DFT results

formula	space group	method	result
TaTi$_{2}$Se$_{6}$	No. 162	r2SCAN+rVV10	average Bader charge of Ti 1.67 e; average Bader charge of Ta 1.86 e; average Bader charge of Se -0.87 e
ZnFe$_{4}$C	No. 15	r²SCAN	average Bader charge of Fe 0.34 e; average Bader charge of Zn -0.03 e; average Bader charge of C -1.32 e
ZnCo$_{14}$Fe	No. 38	r²SCAN	average Bader charge of Fe 0.28 e; average Bader charge of Co -0.02 e; average Bader charge of Zn 0.02 e
BiLa$_{4}$PTe$_{2}$	No. 10	r2SCAN+rVV10	average Bader charge of La 1.57 e; average Bader charge of Bi -1.60 e; average Bader charge of P -1.90 e; average Bader charge of Te -1.38 e
C$_{6}$H$_{10}$CoN$_{2}$O$_{8}$	No. 15	r2SCAN+U+rVV10	average Bader charge of N -1.32 e; average Bader charge of H 0.54 e; average Bader charge of Co 1.43 e; average Bader charge of C 0.98 e; average Bader charge of O -1.27 e
MoV$_{3}$O$_{6}$	No. 146	r2SCAN+U	average Bader charge of V 1.94 e; average Bader charge of Mo 1.97 e; average Bader charge of O -1.30 e
CuTiMg$_{14}$	No. 38	r²SCAN	average Bader charge of Mg 0.62 e; average Bader charge of Ti -3.71 e; average Bader charge of Cu -3.69 e
Fe$_{2}$La$_{2}$Si$_{2}$C	No. 12	r²SCAN	average Bader charge of La 1.54 e; average Bader charge of Fe -0.05 e; average Bader charge of Si -0.79 e; average Bader charge of C -1.41 e
CuIr$_{2}$Mg$_{6}$	No. 164	r²SCAN	average Bader charge of Mg 1.52 e; average Bader charge of Ir -4.01 e; average Bader charge of Cu -1.11 e
IrMg$_{3}$Sr	No. 221	r²SCAN	average Bader charge of Sr 1.30 e; average Bader charge of Mg 1.25 e; average Bader charge of Ir -5.06 e
C$_{16}$H$_{18}$ClN$_{3}$O$_{2}$	No. 2	r2SCAN+rVV10	average Bader charge of C 0.11 e; average Bader charge of H 0.24 e; average Bader charge of O -1.25 e; average Bader charge of N -0.96 e; average Bader charge of Cl -0.76 e
Ni3IrGe4	Pm	r²SCAN	average Bader charge of Ni -0.11 e; average Bader charge of Ir -0.78 e; average Bader charge of Ge 0.28 e
chlorine trifluoride	No. 62	r2SCAN+rVV10	average Bader charge of Cl 1.36 e; average Bader charge of F -0.45 e
ZnSr$_{2}$SbAs	No. 36	r2SCAN+rVV10	average Bader charge of Sr 1.40 e; average Bader charge of Zn 0.27 e; average Bader charge of Sb -1.51 e; average Bader charge of As -1.56 e
Sc$_{2}$TbRb$_{3}$Se$_{6}$	No. 12	r2SCAN+rVV10	average Bader charge of Rb 0.78 e; average Bader charge of Tb 1.89 e; average Bader charge of Sc 1.83 e; average Bader charge of Se -1.32 e
C$_{8}$H$_{12}$O$_{2}$S	No. 4	r2SCAN+rVV10	average Bader charge of C -0.06 e; average Bader charge of H 0.05 e; average Bader charge of O -1.39 e; average Bader charge of S 2.64 e
Sr$_{3}$OSe$_{2}$	No. 15	r2SCAN+rVV10	average Bader charge of Sr 1.51 e; average Bader charge of O -1.50 e; average Bader charge of Se -1.51 e
SnZn$_{5}$La$_{2}$	No. 63	r²SCAN	average Bader charge of La 1.44 e; average Bader charge of Zn -0.35 e; average Bader charge of Sn -1.11 e
Fe$_{8}$Zr$_{3}$Hf	No. 160	r²SCAN	average Bader charge of Hf 1.27 e; average Bader charge of Zr 1.33 e; average Bader charge of Fe -0.66 e
V$_{2}$CaK$_{2}$O$_{7}$	No. 2	r²SCAN	average Bader charge of K 0.87 e; average Bader charge of Ca 1.65 e; average Bader charge of V 2.24 e; average Bader charge of O -1.12 e
Co$_{8}$O$_{16}$As$_{3}$	No. 12	r2SCAN+U	average Bader charge of Co 1.44 e; average Bader charge of As 2.82 e; average Bader charge of O -1.25 e
Al$_{4}$Pd$_{3}$Ru	No. 123	r²SCAN	average Bader charge of Ru -2.49 e; average Bader charge of Pd -1.71 e; average Bader charge of Al 1.91 e
Fe3Zn22	C2/m	r²SCAN	average Bader charge of Fe -0.08 e; average Bader charge of Zn 0.01 e
CuRu$_{2}$Sc$_{4}$	No. 166	r²SCAN	average Bader charge of Sc 1.41 e; average Bader charge of Ru -2.36 e; average Bader charge of Cu -0.94 e
Mg2ZnCrN4	I-42m	r²SCAN	average Bader charge of Mg 1.70 e; average Bader charge of Zn 1.11 e; average Bader charge of Cr 1.87 e; average Bader charge of N -1.60 e
Mn$_{5}$Ti$_{4}$Hf	No. 123	r²SCAN	average Bader charge of Hf 0.83 e; average Bader charge of Ti 1.06 e; average Bader charge of Mn -1.01 e
Tm2FeC4	Ibam	r²SCAN	average Bader charge of Tm 1.86 e; average Bader charge of Fe 0.63 e; average Bader charge of C -1.09 e
Ru$_{2}$MnRbO$_{8}$	No. 2	r²SCAN	average Bader charge of Rb 0.90 e; average Bader charge of Mn 1.88 e; average Bader charge of Ru 2.12 e; average Bader charge of O -0.88 e
Ce$_{2}$Tl$_{5}$F$_{12}$	No. 12	r2SCAN+U	average Bader charge of Tl 0.87 e; average Bader charge of Ce 2.55 e; average Bader charge of F -0.79 e
W$_{3}$Ta$_{4}$	No. 166	r²SCAN	average Bader charge of Ta 0.43 e; average Bader charge of W -0.57 e
Nb$_{3}$Se$_{4}$S$_{2}$	No. 156	r2SCAN+rVV10	average Bader charge of Nb 1.60 e; average Bader charge of Se -0.75 e; average Bader charge of S -0.90 e
C15H17N3O2	P-1	r2SCAN+rVV10	average Bader charge of C 0.31 e; average Bader charge of H 0.05 e; average Bader charge of O -1.25 e; average Bader charge of N -1.02 e